According to PET-OMAD-S (machine-learned potential), KHg2AlS4 (I222) has a cell volume V (16 atoms) of 403.3 Å³.
At the LAK level, BaZn2AlP3 (P4_2/mmc, no. 131) shows a cell volume V of 316.5 Å³ and a number of formula units Z of 2.